DFT results

Within PBEsol, Si: the Si(001) surface with 2 As, 1 P and 1 H added, structure 9909cb is found to have a ΔE vs. initial structure of -4.19 eV.
HfO2: polar orthorhombic HfO2 with 1 O, 1 Y and 2 H added, and 1 Hf removed, in charge state +1, structure 107937 was studied in PBEsol, where its ΔE vs. initial structure equals 0.04 eV.